Computed values

Q: What does DFT (r2SCAN) give for La3Zn2 (space group I4/mmm)?
A: The total magnetic moment is 0.52 μB/formula unit.

Task: estimate the RPBE result for AlCMn3 (space group Pm-3m) (remark: other calculations of this phase find no net moment).
Answer: total magnetic moment 4.14 μB/formula unit

Q: What does DFT (r2SCAN) give for GdGe26Si26N (space group R3m) (remark: the magnetic order is undecided)?
A: The magnetic moment per formula unit is 7.07 μB.

Task: estimate the DFT (r2SCAN) result for CoCuMnV (space group Pmmm) (remark: doubtful; another spin order may be lower).
Answer: net magnetic moment 1.91 μB per formula unit

Q: What does DFT (PBEsol) give for Al2Cu4NbTi (space group P4/mmm) (remark: doubtful; another spin order may be lower)?
A: The net magnetic moment per f.u. is 0.58 Bohr magnetons.

Task: estimate the r2SCAN+rVV10 result for C32H28N6NiO4 (space group P-1).
Answer: net moment 2.00 μB/formula unit

Q: What does r2SCAN+U give for Ag3CoF6 (space group C2/m)?
A: The net moment per formula unit is 0.00 μB.

Q: What does DFT (r2SCAN) give for Fe7Ge4 (space group P-6m2)?
A: The magnetic moment is 16.26 μB per formula unit.

Q: What does DFT (r2SCAN) give for TlBa2IrNb2O9 (space group R-3m)?
A: The net magnetic moment per f.u. is 0.00 Bohr magnetons.

Task: estimate the DFT (r2SCAN) result for FeH7La (space group R3m).
Answer: M_tot 0.00 μB per formula unit

Task: estimate the hybrid DFT (HSE06) result for yttrium oxytelluride (space group I4/mmm).
Answer: total magnetic moment 0.00 μB/formula unit

Task: estimate the DFT (r2SCAN) result for AgAl3Mn2 (space group P4/mmm) (remark: other calculations of this phase find no net moment).
Answer: magnetic moment per formula unit 5.25 μB

Task: estimate the DFT (PBE) result for BiNiO(AsO4) (space group P-1).
Answer: magnetic moment per formula unit 0.00 μB

Task: estimate the r2SCAN+rVV10 result for FInO3Te (space group P21/c).
Answer: magnetic moment 0.00 μB per formula unit

Task: estimate the hybrid DFT (HSE06) result for CaMnTe2O8 (space group C2/m) (remark: another spin order may be lower).
Answer: total spin moment per formula unit 3.0 μB

Q: What does DFT (r2SCAN) give for AlGeLi (space group F-43m)?
A: The magnetic moment per formula unit is 0.00 μB.

Task: estimate the hybrid DFT (HSE06) result for F6TaTl (space group Fm-3m).
Answer: magnetic moment per formula unit 0.00 μB

Task: estimate the r2SCAN+U result for Mn3O8Si (space group Pmc21).
Answer: M_tot 0.00 μB per formula unit

Task: estimate the DFT (PBEsol) result for Co4S5F3 (space group Imm2) (remark: another spin order may be lower).
Answer: total spin moment 5.30 μB/formula unit

Task: estimate the BLYP result for CoNiPt2 (space group Pmmm).
Answer: magnetic moment 3.15 μB per formula unit

Task: estimate the DFT (LDA) result for CsTe2Ti (space group C2/c).
Answer: magnetic moment 1.0 μB per formula unit

Q: What does DFT (r2SCAN) give for YThMn4 (space group F-43m)?
A: The net magnetic moment is 0.00 μB/formula unit.

Q: What does DFT (PBEsol) give for CoCu (space group R-3m) (remark: other calculations of this phase find no net moment)?
A: The magnetic moment per formula unit is 1.60 μB.

Q: What does DFT (r2SCAN) give for Co3Ga2Sn2 (space group Immm)?
A: The net magnetic moment is 1.58 μB/formula unit.

Task: estimate the DFT (PBEsol) result for CoCrGe (space group P-62m).
Answer: total spin moment per formula unit 2.38 μB

Task: estimate the r2SCAN+D4 result for orthoferrite samarium ferrite (space group Pnma) (remark: in its own antiferromagnetic order; 4f moments left out).
Answer: magnetic moment 0.00 μB per formula unit

Task: estimate the DFT (LDA) result for Ag2Ni3SbO8 (space group R-3m) (remark: another spin order may be lower).
Answer: magnetic moment 2.98 μB/formula unit

Q: What does r2SCAN+rVV10 give for Ag2TcBr6 (space group R-3)?
A: The magnetic moment per formula unit is 0.00 μB.

Task: estimate the r2SCAN+rVV10 result for Cl6LiLuRb2 (space group I4/m).
Answer: total spin moment 0.00 μB/formula unit

Task: estimate the DFT (r2SCAN) result for AmCsLiO3 (space group Cmcm).
Answer: net magnetic moment 5.00 μB per formula unit

Task: estimate the DFT (r2SCAN) result for Ga3O2Sc9 (space group P-3m1).
Answer: total magnetic moment 3.53 μB/formula unit

Task: estimate the DFT (r2SCAN) result for CrF6In3 (space group R-3) (remark: the magnetic order is undecided).
Answer: M_tot 3.0 μB per formula unit